First-principles data

r2SCAN meta-GGA gives NiSb2O6 in P42/mnm a total magnetic moment of 0.00 μB/formula unit.

HSE06 hybrid DFT gives Ti2NiAl3 in P63/mmc a total spin moment per formula unit of 2.97 μB.

r2SCAN meta-GGA predicts that CaAgTe2 in P1, triclinic has a magnetic moment of 0.00 μB per formula unit.

r2SCAN+U+rVV10 gives KAgMnCl4 in P21/m, monoclinic a total magnetic moment of 0.00 μB/formula unit.